formula & symmetry & theory & result \\
\hline
CrPdO2 & R-3m, No. 166 & MS2 & unit cell volume (hexagonal axes) 133.2 Å³; number of atoms in the cell 12 \\
wurtzite BP & P6_3mc, No. 186 & LAK & unit cell volume 47.23 Å³; number of atoms in the cell 4 \\
Cu2RbKC4 & P4/mmm, No. 123 & GGA-PBEsol & conventional cell volume 372.7 Å³; number of atoms in the cell 16 \\
VFeF6 & R-3, No. 148 & r2SCAN+U & unit cell volume (hexagonal axes) 300.0 Å³; number of formula units Z 3; volume per atom 12.50 Å³ \\
BiSb2AsSeTe5 & Cm, No. 8 & PBE+D3(BJ) & unit cell volume 603.4 Å³; number of atoms in the cell 20 \\
AlGa3In4N8 & Pm, No. 6 & MACE-MPA-0 (machine-learned potential) & unit cell volume 218.0 Å³; number of formula units Z 1 \\
La2CN2O2 & P-3m1, No. 164 & TM & unit cell volume (7 atoms) 115.4 Å³ \\
WAgNi4 & F-43m & HISS & unit cell volume (24 atoms) 285.3 Å³ \\
Sr2Ni2GeP & Cmc21 & r²SCAN & cell volume 520.1 Å³; number of atoms in the cell 24; volume per atom 21.67 Å³ \\
SrCaCl4 & Cmmm & r²SCAN & cell volume V 371.9 Å³; number of formula units Z 2 \\
MgCd2S2Se & Imm2, No. 44 & SCAN+rVV10 & volume of the unit cell 302.0 Å³; number of atoms in the cell 12; volume per atom 25.16 Å³ \\
MnCoPd3Ni3 & P-4m2 & CHGNet 0.3.0 (machine-learned potential) & conventional cell volume (8 atoms) 103.7 Å³ \\
LaMgSi2 & I41/amd & r2SCAN+rVV10 & cell volume V 687.4 Å³; number of formula units Z 8 \\
BaRb5CsSi8O20 & Pm, No. 6 & r²SCAN & unit cell volume 586.6 Å³; number of formula units Z 1 \\
Au2Ag3Pd5Mg2 & Cm, No. 8 & PET-OMat-S (machine-learned potential) & volume of the conventional unit cell 396.8 Å³; number of atoms in the cell 24; volume per atom 16.53 Å³ \\
Ti2SeTe3 & P-3m1, No. 164 & PBE+D3(BJ) & unit cell volume (12 atoms) 297.6 Å³; volume per atom 24.80 Å³ \\
Hf5ScN5 & C2/m, No. 12 & r²SCAN & cell volume V 276.1 Å³; number of atoms in the cell 22 \\
Pt3NbS8 & P-3m1, No. 164 & rev-vdW-DF2 & volume of the conventional unit cell 225.7 Å³; number of formula units Z 1 \\
Pt3MoP5 & P-3, No. 147 & r2SCAN+rVV10 & unit cell volume (36 atoms) 579.6 Å³ \\
NbGe2Sb & P3m1, No. 156 & r2SCAN+D3(BJ) & conventional cell volume (Z = 3) 291.8 Å³; volume per atom 24.32 Å³ \\
BiInSr & Pnma, No. 62 & r2SCAN+rVV10 & unit cell volume 415.7 Å³; number of atoms in the cell 12 \\
In2AsSb & Pmm2, No. 25 & r²SCAN & unit-cell volume 381.1 Å³; number of formula units Z 3 \\
InScLa2N4 & P4/mmm, No. 123 & GGA-PBEsol & unit cell volume (8 atoms) 123.3 Å³; volume per atom 15.41 Å³ \\
K2ZnS2O6 & R-3m, No. 166 & r²SCAN & unit-cell volume (hexagonal axes) 448.5 Å³; number of formula units Z 3 \\